Computed values

Formula	Symmetry	System	Theory	Remark	Result
NiGaO3	P-1	-	r²SCAN+U	-	number of 3d electrons per nickel atom in filled states 8.0; occupied Ni 3d band center relative to the valence band maximum -3.28 eV; number of 4s electrons per gallium atom in filled states 0.5; occupied Ga 4s band center relative to the valence band maximum -6.06 eV; number of 4p electrons per gallium atom in filled states 0.7; occupied Ga 4p band center relative to the valence band maximum -4.21 eV
As5BGa4	R3m, #160	uniaxial strain ∥ [11-20]: -1%	r²SCAN+D4	-	ΔE vs. the undeformed cell 0.854 meV/atom; tension-positive uniaxial stress -1.333 GPa
PtF3	R-3	-	r²SCAN shifted to the HSE06 gap	-	n(E ⊥ c) at 589 nm 2.38; refractive index for 589 nm light polarised parallel to the c-axis 2.55
intermetallic Y2CuSn2	C2/m, #12	-	r2SCAN	-	net spin moment with SOC 0.46 μB per formula unit
copper hafnium selenide Cu4HfSe4	I-42m, #121	-	r2SCAN	-	shear elastic modulus 31.4 GPa; Young's modulus of elasticity 81.4 GPa; Poisson's ratio (μ) 0.30; density 6.68 g cm⁻³; bulk modulus (K) 66.2 GPa; universal elastic anisotropy (A_U) 0.14
intermetallic YMgCo4	F-43m, #216	double counting: fixed, bands: r2scan, kelvin: 600	r²SCAN+DMFT at 600 K with a fixed double counting	-	magnetic-ion character at the poorer band edge in DMFT, set to 0 if gapless or if a wide band determines the gap 0.00 %
intermetallic TiAu4	C2/m, #12	-	PET-MAD-S 1.6 (machine-learned potential)	without LO-TO splitting	highest phonon wavenumber at q = 0 (without LO–TO splitting) 206 cm^-1
titanium iridium oxide TiIrO4	Pc, #7	-	r2SCAN	-	shear elastic modulus 88.3 GPa; Young's modulus of elasticity 238 GPa; Poisson's ratio (μ) 0.35; density 7.93 g cm⁻³; bulk modulus (K) 257 GPa; universal elastic anisotropy (A_U) 1.6
low-temperature libethenite (copper hydroxide phosphate)	-	-	r2SCAN	-	electron effective mass m_n* (density of states) 8.2 m_0; N_C (300 K) 5.8e+20 cm⁻³; energy separation to the next conduction band of the same spin 0.00 eV; m_h* 6.8 m_0; m*_DOS,h 5.9 m_0; effective valence band density of states (300 K) 3.6e+20 cm⁻³
Ag2Au3Zn3	Immm	-	r2SCAN	-	R(450 nm) 68 %; R(550 nm) 74 %; R(633 nm) 81 %; R(650 nm) 83 %
aluminum vanadium oxide AlV3O9	C2/c, #15	interstitial H atom (H_i)	r²SCAN with HSE06 band edges	-	number of unpaired spins in charge state +1 0.00; number of unpaired spins in charge state 0 1
NaICl	P1	-	r2SCAN	-	directionally averaged hole effective mass (harmonic mean) 0.979 m_0; polycrystalline shear modulus in the Voigt-Reuss-Hill approximation 5.21 GPa; E_VRH 13.83 GPa; Poisson's ratio (Hill) 0.326; polycrystalline longitudinal sound velocity 2.534 km/s
C8H5NO8U	C2/c	-	r²SCAN+rVV10	-	number of 2p electrons per nitrogen atom in filled states 3.5; occupied N 2p band center relative to the valence band maximum -6.63 eV; number of 1s electrons per hydrogen atom in filled states 0.6; occupied H 1s band center relative to the valence band maximum -6.01 eV; number of 6d electrons per uranium atom in filled states 1.7; occupied U 6d band center relative to the valence band maximum -3.58 eV
Ag3In2O12P3	C2/c, #15	-	r2SCAN	-	specific heat at constant volume at 298 K 0.421 J g⁻¹ K⁻¹
cesium hexachloroosmate (Cs2OsCl6)	I4/mmm, #139	-	r²SCAN+rVV10	-	m_h (∥ ab) 14 m_0; hole effective mass along c 6.1 m_0
intermetallic Y2Cu2Zn	P4/mbm, #127	-	r2SCAN	-	ħω_p (intraband, unscreened) 4.31 eV; smallest principal value of unscreened ħω_p 3.80 eV; first (lowest) plasmon energy 13.03 eV; plasmonic quality factor −ε_1/ε_2 at 633 nm 0.74; solar absorptance of an opaque sample 37 %; visible light transmittance of a 10 nm film 40 %
Cl2Fe2O5Sr3	I4/mmm, #139	-	r²SCAN+U	-	number of 3d electrons per iron atom in filled states 5.7; occupied Fe 3d band center relative to the valence band maximum -5.45 eV; number of 2p electrons per oxygen atom in filled states 5.3; occupied O 2p band center relative to the valence band maximum -2.38 eV; number of 3p electrons per chlorine atom in filled states 5.7; occupied Cl 3p band center relative to the valence band maximum -3.13 eV
amorphous Hf50Lu39Si11 oxynitride with 13% N	-	-	r²SCAN+rVV10	a learned potential made the glass	c_v (harmonic, 100 K) 0.121 J g⁻¹ K⁻¹; c_v (harmonic, 150 K) 0.174 J g⁻¹ K⁻¹; c_v (harmonic, 200 K) 0.216 J g⁻¹ K⁻¹; c_v (harmonic, 250 K) 0.248 J g⁻¹ K⁻¹; c_v (harmonic, 300 K) 0.271 J g⁻¹ K⁻¹; c_v (harmonic, 400 K) 0.302 J g⁻¹ K⁻¹
O6SbScSr2	I4/m, #87	-	r2SCAN	-	electron effective mass m_n* (density of states) 0.97 m_0; N_C (300 K) 2.4e+19 cm⁻³; ΔE to next CB 1.18 eV; m_h* 2.0 m_0; m*_DOS,h 8.1 m_0; effective valence band density of states (300 K) 5.7e+20 cm⁻³
Ni2Pd3	R-3m	-	r²SCAN+DMFT at 600 K with a fixed double counting	-	magnetic-ion character at the poorer band edge in DMFT, set to 0 if gapless or if a wide band determines the gap 0.00 %
intermetallic TaZr3	Pmm2, #25	-	sX-LDA	-	DOS within ~0.2 eV of E_F 0.964 states/eV per atom; mean Fermi speed 4.051 10⁵ m/s
silver indium fluoride Ag5InF8	C2/m, #12	electrons in the conduction band	r²SCAN + spin-orbit coupling	The undoped crystal's own electrons and holes change the coefficient by 10 μV/K or more up to 10¹⁸ per cm³ at 900 K, and the second set's often at heavier doping and lower temperature too. Those values hang on the gap, and on giving electrons and holes the same relaxation time. r2SCAN usually makes a gap too narrow. HSE06 gives these bands a gap of 2.23 eV	thermopower S with 1e+18 carriers/cm³ at 600 K -491 μV/K; thermopower S with 1e+19 carriers/cm³ at 600 K -297 μV/K; thermopower S with 1e+20 carriers/cm³ at 600 K -122 μV/K
intermetallic Sc4RhPt2Zn	R-3m, #166	-	r2SCAN	-	ω_p 4.69 eV; √⟨v_F²⟩ 5.64 ×10⁵ m/s; product of electrical resistivity ρ and carrier mean free path λ 13.5 ×10⁻¹⁶ Ω m²; smallest principal plasma frequency 4.47 eV; maximum plasma energy ħω_p 4.80 eV; resistivity–mean free path product along the best axis 13.0 ×10⁻¹⁶ Ω m²
tetragonal AgAlS2(101)/half-Heusler TaRuSb(110) stack	-	-	r²SCAN+rVV10 with HSE06 band edges	-	VBO (AgAlS2 relative to TaRuSb) -1.62 eV; CBO (AgAlS2 relative to TaRuSb) 0.33 eV